Simulation summary

Compound	Symmetry	Method	Remark	Result
NbMoCo6	P-6m2	PBEsol	-	volume of the unit cell (8 atoms) 90.03 Å³
Au-Pt compound Au<sub>7</sub>Pt<sub>2</sub>	P-31m	EAM (force field)	-	cell volume (9 atoms) 148.9 Å³
cesium mercury sulfide (Cs<sub>2</sub>Hg<sub>3</sub>S<sub>4</sub>)	Ibam	r2SCAN+rVV10	-	cell volume V 1045 Å³; number of atoms in the cell 36
Ba2CoWO6	Fm-3m	r2SCAN	-	cell volume (Z = 4) 532.0 Å³
NiMn2OsO6	P1	r2SCAN+U	-	unit cell volume 105.8 Å³; number of atoms in the cell 10; volume per atom 10.58 Å³
PtTeSe	P3m1	PET-OMAD-S (machine-learned potential)	doubtful: it relaxed to a cell whose proportions differ from the given one's by over 8%	unit cell volume (Z = 1) 65.91 Å³
GeSn<sub>2</sub>C<sub>3</sub>	P3m1	rev-vdW-DF2	-	volume of the unit cell (6 atoms) 91.63 Å³; volume per atom 15.27 Å³
MgCd	P4/mmm	LDA	-	conventional cell volume 39.33 Å³; number of formula units Z 1; volume per atom 19.67 Å³